Calculated properties

Within r2SCAN+rVV10, Cd(BrO₃)₂·2H₂O in P2₁2₁2₁, orthorhombic is found to have a field gradient Vzz (Cd) of -3.97 ×10²¹ V/m² and a field gradient's asymmetry (Cd) of 0.77.
Within PBEsol, Ti4Zr2CoRh5 in I4/mmm is found to have a volume of 15 Å³/atom.
Within r2SCAN+rVV10, ZrRh₃ (110) on top of ScAl₃N₄ (010) [wurtzite (11-20)] (remark: this method failed a lab check: work of separation) is found to have a work of separation of 2.44 J/m².
2H delafossite AgAlO₂ (shear strain of +4.5% between the [0001] and [112̄0] directions) was studied in PBEsol, where its energy relative to the unstrained cell equals 1.384 meV/atom and its shear stress equals 0.916 GPa.
Within r²SCAN, O16 P3 V1 Zn6 in P1, triclinic is found to have an electrons per atom (filled shells, O 2p) of 5.1 and a band centre from the valence band top (filled shells, O 2p) of -2.79 eV.
hexagonal VSi₂ (-0.5% biaxial strain parallel to (112̄0)) was studied in r²SCAN, where its lattice constant a equals 4.519 Å, its lattice constant c equals 6.290 Å, its density equals 4.781 g/cm³, its mean distance to the nearest neighbour equals 2.462 Å, its shortest distance from V to its first shell of neighbours equals 2.479 Å and its longest distance from V to its first shell of neighbours equals 2.651 Å. In experiments on unstrained VSi2 (C40, P6222), a = 4.56, c = 6.36 Å and the density is 4.71 g/cm³ (calculated from X-ray cell).
CO₂ phase III was studied in HSE06, where its computed band gap equals 8.3 eV.
Within r²SCAN, Bi1 Pd3 Sr2 in R3̄m, rhombohedral is found to have a wavelength (dip in reflectance) of 700 nm and a reflectance (dip in reflectance) of 55 %.
Within r²SCAN, a (101̄1)-oriented surface of B6 Co12 Nd1 in R3̄m, rhombohedral (half a layer of Nd termination above 2 Co) is found to have an outer atoms move out from slab middle (Nd) of -0.27 Å.
Within r2SCAN+rVV10, Cl8 Li2 Pu1 Tl1 in Cmmm, orthorhombic is found to have a net moment of 0.4 μB/atom.
Cr1 Pt9 V2 in P4/mmm, tetragonal was studied in r²SCAN, where its mean Bader charge (V) equals 1.42 e, its mean Bader charge (Cr) equals 1.15 e and its mean Bader charge (Pt) equals -0.44 e.
Within r2SCAN+rVV10 with HSE06 band edges, a vacant zinc site in Cd2 S1 Se2 Zn1 in Cmc2₁, orthorhombic (remark: further charges may be stable) is found to have a transition level above valence band (+2/0) of 0.35 eV, a transition level below conduction band (+2/0) of 1.67 eV, a transition level above valence band (-1/-2) of 0.98 eV and a transition level below conduction band (-1/-2) of 1.05 eV.
beta-InSe was studied in r2SCAN+rVV10, where its rms displacement along one axis at 298 K (In) equals 0.125 Å and its rms displacement along one axis at 298 K (Se) equals 0.120 Å.
Within r²SCAN, Cu1 Ga1 Se4 Si1 in I4̄, tetragonal is found to have a bulk modulus of 45 GPa.
Hole-type charge carriers in Ag4 Cd1 S7 Si2 in Cc, monoclinic was studied in HSE06 + spin-orbit coupling, where its Seebeck coefficient at 600 K (doping 1e+18 per cm³) equals 632 μV/K, its Seebeck coefficient at 600 K (doping 1e+19 per cm³) equals 434 μV/K, its Seebeck coefficient at 600 K (doping 1e+20 per cm³) equals 236 μV/K and its Seebeck coefficient at 600 K (doping 1e+21 per cm³) equals 52 μV/K.
Ge2 Pt1 in Fm3̄m, cubic was studied in PBEsol, where its elastic constant C44 equals 14.97 GPa, its Poisson's ratio (Hill average) equals 0.444, its longitudinal speed of sound in a polycrystal equals 3.951 km/s, its transverse speed of sound in a polycrystal equals 1.253 km/s and its elastic Debye temperature equals 161.4 K.
Ca4Pd3Bi8 in P-4m2 was studied in r2SCAN+rVV10, where its unscreened plasma energy of free electrons equals 4.34 eV, its least unscreened plasma energy over polarisations equals 1.88 eV, its lowest plasmon equals 13.26 eV, its plasmonic quality −ε1/ε2 at 633 nm equals 1.5, its sunlight absorbed by an opaque piece equals 28 % and its daylight through a 10 nm film equals 44 %.
As2 Co1 Rh1 Sr1 in I4̄m2, tetragonal was studied in r2SCAN + spin-orbit coupling, where its orbital moments (spins along c, Co) equals 0.047 μB and its orbital moments (spins along [110], Co) equals 0.061 μB.
Br6 K2 Pu1 Rb1 in P2₁/c, monoclinic was studied in r2SCAN+rVV10, where its energy above hull equals 43 meV/atom, its cohesive energy equals 3.50 eV/atom, its density equals 4.02 g/cm³ and its formation energy with spin-orbit coupling equals -1.956 eV/atom.
Within HSE06, Ba2 Ca2 O1 P2 in I4/mmm, tetragonal is found to have an electronic permittivity of 6.64, a refractive index of 2.58, a birefringence of 0.195, a reflectance below the gap of 0.194 and an electronic polarisability of 27.7 Å³ per formula unit.
Within PBEsol+D3, Mg1 Se2 Zn1 in I4̄2d, tetragonal is found to have a bulk modulus of 63 GPa.
C₆H₆O₇ in P2₁2₁2₁, orthorhombic was studied in r2SCAN+rVV10, where its nearest neighbours (H–O) equals 0.99 Å, its nearest neighbours (C–H) equals 1.09 Å and its nearest neighbours (C–O) equals 1.21 Å.
Fe1 O24 P6 Sn2 V3 in P1, triclinic was studied in r2SCAN+U, where its nearest neighbours (P–O) equals 1.51 Å, its nearest neighbours (V–O) equals 1.80 Å, its nearest neighbours (Fe–O) equals 1.91 Å and its nearest neighbours (Sn–O) equals 2.20 Å.
Within HSE06, CaAl2Br8 in C2/m is found to have a computed least direct gap of 5.23 eV and a computed band gap with spin-orbit coupling of 5.16 eV.